First-principles data

WReSe3Te (space group Imm2)
functional: r²SCAN+rVV10
remark: another spin order may be lower
net moment m per formula unit: 0.92 μ_B

Ca4IrO6 (space group R-3c)
functional: r2SCAN
remark: the magnetic order is undecided
net moment m per formula unit: 1.00 μ_B

Ca2RuIrO6 (space group C2/m)
functional: r2SCAN
net moment m per formula unit: 0.00 μ_B

RbMoSO6 (space group P312)
functional: r2SCAN
remark: another spin order may be lower
net moment m per formula unit: 1.00 μ_B

K2Mo6N9 (space group P-62m)
functional: r2SCAN
net moment m per formula unit: 0.00 μ_B

Co6Pd (space group R-3m)
functional: PBEsol
remark: another spin order may be lower
net moment m per formula unit: 10.20 μ_B

Rb2Sr3Si4Te4O24 (space group R-3)
functional: r²SCAN+rVV10
net moment m per formula unit: 0.00 μ_B

Hf3Pd4P3 (space group Pnma)
functional: r2SCAN
net moment m per formula unit: 0.00 μ_B

Sr3NiZn2Sb4 (space group Cm)
functional: r2SCAN
net moment m per formula unit: 0.00 μ_B

post-perovskite NaMgF3
functional: r²SCAN+rVV10
net moment m per formula unit: 0.00 μ_B

BiNi2AlO6 (space group P-3c1)
functional: r²SCAN+U+rVV10
net moment m per formula unit: 0.00 μ_B

MnFe4Ge3 (space group Im-3m)
functional: PBEsol
remark: another spin order may be lower
net moment m per formula unit: 3.00 μ_B

Ti3Co2Zn (space group P4/mmm)
functional: r2SCAN
net moment m per formula unit: 0.00 μ_B

HfFe6Ge6-type LuMn6Sn6
functional: r2SCAN
remark: other calculations of this phase find no net moment
net moment m per formula unit: 13.93 μ_B

Ta4FeGa (space group P4/mmm)
functional: r2SCAN
net moment m per formula unit: 0.00 μ_B

Ta2Mo2O11 (space group R-3m)
functional: r²SCAN+D4
net moment m per formula unit: 0.00 μ_B

Ni3CuN (space group Pm-3m)
functional: r2SCAN
net moment m per formula unit: 1.02 μ_B

CrSO3 (space group Pnma)
functional: PBE
net moment m per formula unit: 0.00 μ_B

FePt2Ga (space group I4/mmm)
functional: OFR2
net moment m per formula unit: 3.33 μ_B

Lu2Te3 (space group R-3c)
functional: r²SCAN+rVV10
net moment m per formula unit: 0.00 μ_B

W2VTaS8 (space group Imm2)
functional: LDA
net moment m per formula unit: 0.01 μ_B

Na3SrNb4O12 (space group Im-3)
functional: r2SCAN
net moment m per formula unit: 0.00 μ_B

LiCaAl4 (space group F-43m)
functional: r2SCAN
net moment m per formula unit: 0.00 μ_B

CuGeP2 (space group P-4m2)
functional: r²SCAN+rVV10
net moment m per formula unit: 0.00 μ_B